scheelite ZrGeO4, N atom occupying an O lattice site (N_O) | r2SCAN with HSE06 band edges | spectral width of the emission at T = 300 K (e⁻ capture, initial q = 0): 0.67 eV
BaCaO2 (Pnma), Ca on Ba's site | r2SCAN with HSE06 band edges | spectral width of the emission at T = 300 K (e⁻ capture, initial q = +1): 0.60 eV
Ca2MgO3 (P-3m1), Li on Mg's site | r2SCAN with HSE06 band edges (remark: further charges may be stable) | spectral width of the emission at T = 300 K (e⁻ capture, initial q = 0): 0.64 eV
tetragonal SrCuSeF (P4/nmm, tetragonal), Cr atom occupying a Cu lattice site (Cr_Cu) | r2SCAN with HSE06 band edges | spectral width of the emission at T = 300 K (e⁻ capture, initial q = +1): 0.30 eV
orthorhombic Ba2InSbSe5 (Cmc2_1, orthorhombic), Sn atom occupying an In lattice site (Sn_In) | r2SCAN+rVV10 with HSE06 band edges (remark: further charges may be stable; By its imaginary polar vibration the perfect crystal would distort at 0 K, and these numbers are for the undistorted form) | emission FWHM at 300 K for hole capture in charge state -1: 0.38 eV
cubic CsK2Sb (Fm-3m, cubic), Sb vacancy (V_Sb) | r2SCAN+rVV10 with HSE06 band edges | spectral width of the emission at T = 300 K (e⁻ capture, initial q = +2): 0.31 eV
scheelite LuNbO4, Nb-on-Lu antisite (Nb_Lu) | r2SCAN with HSE06 band edges (remark: further charges may be stable) | emission FWHM at 300 K for hole capture in charge state +1: 0.62 eV
trigonal YAlTeO6 (P-31c, trigonal), Al-on-Te antisite (Al_Te) | r2SCAN with HSE06 band edges (remark: further charges may be stable) | spectral width of the emission at T = 300 K (e⁻ capture, initial q = -2): 0.75 eV
orthorhombic Si2(CN2)N2 (Aea2, orthorhombic), Ga atom occupying a C lattice site (Ga_C) | r2SCAN with HSE06 band edges (remark: further charges may be stable) | spectral width of the emission at T = 300 K (e⁻ capture, initial q = 0): 0.61 eV
CdTe, W atom occupying a Cd lattice site (W_Cd) | DD-RSH-CAM | spectral width of the emission at T = 300 K (e⁻ capture, initial q = +2): 0.30 eV
orthorhombic Ba2SrO3 (Immm, orthorhombic), Cr atom occupying a Sr lattice site (Cr_Sr) | r2SCAN with HSE06 band edges | spectral width of the emission at T = 300 K (e⁻ capture, initial q = +3): 0.75 eV
wolframite-type InNbO4, Mg atom occupying an In lattice site (Mg_In) | DD-RSH-CAM | spectral width of the emission at T = 300 K (e⁻ capture, initial q = 0): 0.81 eV